Simulation summary

Q: What does r2SCAN+rVV10 give for Rb4Sc3PaSe8 (R-3m)?
A: The volume of the unit cell (hexagonal axes, Z = 3) is 1352 Å³ and the volume per atom is 28.16 Å³.

Task: estimate the r2SCAN meta-GGA result for TiCrGe (Pnma).
Answer: volume of the unit cell (12 atoms) 182.2 Å³

Task: estimate the PET-OMAD-S+D3(BJ) (machine-learned potential) result for monoclinic BiSb$_{3}$Te$_{6}$ (Cm).
Answer: volume of the unit cell 611.2 Å³ and number of formula units Z 2

Q: What does DFT-LDA give for SnCdSSe (R3m)?
A: The volume of the unit cell (hexagonal axes) is 271.2 Å³ and the number of formula units Z is 3.

Q: What does PBE+D3(BJ) give for B2 MgLu (Pm$\bar{3}$m)?
A: The volume of the unit cell is 49.24 Å³ and the number of atoms in the cell is 2.

Q: What does r2SCAN meta-GGA give for trigonal Cu$_{2}$V$_{2}$La (P$\bar{3}$m1)?
A: The volume of the unit cell is 1075 Å³ and the number of formula units Z is 12.

Task: estimate the DFT (PBE) result for monoclinic ordered Hf$_{0.4}$Ti$_{0.6}$N (C2/m).
Answer: volume of the unit cell 210.9 Å³ and number of atoms in the cell 20

Q: What does DFT (PBE) give for Sr2SnS4 (Ama2)?
A: The volume of the unit cell is 776.7 Å³, the number of atoms in the cell is 28 and the volume per atom is 27.74 Å³.

Q: What does DFT (PBEsol) give for orthorhombic LiBC$_{3}$ (Cmmm)?
A: The volume of the unit cell (20 atoms) is 171.4 Å³.

Q: What does r2SCAN meta-GGA give for BaSrIn2Se5 (P21/c)?
A: The volume of the unit cell is 1116 Å³ and the number of formula units Z is 4.

Q: What does r2SCAN+rVV10 give for cubic CdSr$_{3}$F$_{8}$ (Pm$\bar{3}$m)?
A: The volume of the unit cell is 181.7 Å³ and the number of formula units Z is 1.

Task: estimate the r2SCAN+rVV10 result for dolomite-type SrSn(BO3)2 (R-3).
Answer: volume of the unit cell (hexagonal axes) 353.7 Å³, number of atoms in the cell 30 and volume per atom 11.79 Å³